At the DD-RSH-CAM level, a Ga atom occupying a Ge lattice site (Ga$_\text{Ge}$) in low-temperature Ru$_{2}$Ge$_{3}$ (site 8d at 0.17 0.07 0.59) shows a (0/-) level relative to the valence band maximum of 0.00 eV and a (0/-) level's depth below the conduction band minimum of 0.64 eV.